DFT results

| Crystal | Symmetry | Functional | Band center of the strongest IR absorption [cm-1] | IR intensity of the most intense mode [km/mol] | Combined IR intensity of all vibrational modes [km/mol] | ω_LO,max [cm-1] |
|---|---|---|---|---|---|---|
| RbNa7Co2O6 | C2/m | r2SCAN and HSE06 | 584 | 1253 | 5772 | 697 |